We ran TM on ordered Ta<sub>1.5</sub>Nb<sub>0.5</sub>W (space group Cmm2, no. 35) and found that its electronic density of states near the Fermi level (within about 0.2 eV) is 0.970 states/eV per atom.